We ran r2SCAN on Zr5Ge3Si (space group P63/mcm) and found that its volume-specific absorption cross-section σ_abs/V of a small sphere in H₂O (400–700 nm) is 13 μm²/μm³ and its volume-specific absorption cross-section σ_abs/V of a small sphere in H₂O (700–1350 nm) is 4.9 μm²/μm³.
When NbCr3 (space group Immm, no. 71) is calculated with MACE-MPA-0 (machine-learned potential), the lowest ω_opt(Γ) (< 0 if imaginary) is 183.1 1/cm.